DFT results

Q: What does r²SCAN give for LaGaSi (#109)?
A: The unit cell volume is 269.5 Å³ and the number of formula units Z is 4.

Q: What does PBEsol give for NbMo2CrN4 (#156)?
A: The unit cell volume (Z = 1) is 76.29 Å³ and the volume per atom is 9.536 Å³.

Task: estimate the PBE result for Ba2SrTi3O9 (P4mm).
Answer: unit cell volume (15 atoms) 196.6 Å³

Task: estimate the PBEsol result for Na2CdSnS4 (#5).
Answer: unit cell volume (16 atoms) 421.1 Å³

Q: What does LDA give for Y2InAlN4 (#156)?
A: The unit cell volume (8 atoms) is 119.3 Å³.

Task: estimate the EAM (force field) result for PtCuAl4 (#97).
Answer: unit cell volume 194.3 Å³ and number of formula units Z 2

Task: estimate the r²SCAN result for PuHfNi2 (#38).
Answer: unit cell volume (8 atoms) 139.8 Å³ and volume per atom 17.47 Å³

Q: What does r²SCAN give for LiSrAs (#187)?
A: The unit cell volume is 72.45 Å³ and the number of formula units Z is 1.

Task: estimate the r²SCAN+rVV10 result for ZrSnSe3 (#62).
Answer: unit cell volume (Z = 4) 542.4 Å³

Q: What does r²SCAN give for Hf2B (#12)?
A: The unit cell volume (36 atoms) is 578.5 Å³.

Task: estimate the LDA result for AlTaTe4 (P-6m2).
Answer: unit cell volume 310.6 Å³ and number of formula units Z 2

Task: estimate the r²SCAN result for K3LaTe2O9 (#194).
Answer: unit cell volume 482.7 Å³ and number of atoms in the cell 30

Task: estimate the r²SCAN result for Nb20Ir3Ga7 (Pm).
Answer: unit cell volume (Z = 1) 501.3 Å³

Task: estimate the PBEsol result for Cd3MgSTe3 (#160).
Answer: unit cell volume (hexagonal axes, 24 atoms) 754.3 Å³

Task: estimate the r²SCAN+rVV10 result for Ce2Sb (#139).
Answer: unit cell volume 363.7 Å³ and number of atoms in the cell 12

Q: What does PET-MAD-S 1.6 (machine-learned potential) give for La3ScIn2 (#164)?
A: The unit cell volume (Z = 1) is 180.2 Å³.

Q: What does r²SCAN give for KB2BiO6 (R-3)?
A: The unit cell volume (hexagonal axes, 30 atoms) is 404.4 Å³.

Q: What does PBEsol give for vacancy-ordered double perovskite Cs2WCl6 (Fm-3m)?
A: The unit cell volume (36 atoms) is 1040 Å³ and the volume per atom is 28.90 Å³.

Q: What does r²SCAN+D3(BJ) give for HfSn2S2Se4 (#8)?
A: The unit cell volume is 451.9 Å³, the number of atoms in the cell is 18 and the volume per atom is 25.10 Å³.

Task: estimate the PBEsol result for Ir2Pt (#71).
Answer: unit cell volume 86.19 Å³ and number of formula units Z 2

Task: estimate the PBE result for CuSb2Au (#65).
Answer: unit cell volume (Z = 2) 180.1 Å³

Task: estimate the r²SCAN result for Cd2GeO4 (#122).
Answer: unit cell volume 406.0 Å³, number of formula units Z 4 and volume per atom 14.50 Å³

Q: What does r²SCAN give for Mo2Be3Si (#194)?
A: The unit cell volume (Z = 2) is 130.6 Å³.

Task: estimate the r²SCAN result for GaTaO4 (#109).
Answer: unit cell volume (Z = 4) 260.4 Å³

Task: estimate the r²SCAN result for Tl3Mg2SnF9 (#164).
Answer: unit cell volume (Z = 1) 231.6 Å³ and volume per atom 15.44 Å³

Q: What does PBEsol give for BaScIr6Si4 (P6/mmm)?
A: The unit cell volume is 197.2 Å³ and the number of formula units Z is 1.

Q: What does r²SCAN give for NbMo2Al (#40)?
A: The unit cell volume is 253.6 Å³, the number of formula units Z is 4 and the volume per atom is 15.85 Å³.

Task: estimate the PBEsol result for Ba2HfFeO6 (#225) (remark: doubtful).
Answer: unit cell volume (Z = 4) 504.9 Å³

Q: What does r²SCAN+rVV10 give for NaIn5Se5S3 (#160)?
A: The unit cell volume (hexagonal axes) is 1050 Å³ and the number of atoms in the cell is 42.

Task: estimate the r²SCAN result for In3Sn (#12).
Answer: unit cell volume (8 atoms) 212.9 Å³ and volume per atom 26.61 Å³

Task: estimate the r²SCAN-L result for BaNiAs (#187).
Answer: unit cell volume (3 atoms) 72.09 Å³

Q: What does PBE give for B1 LuS?
A: The unit cell volume is 155.6 Å³ and the number of formula units Z is 4.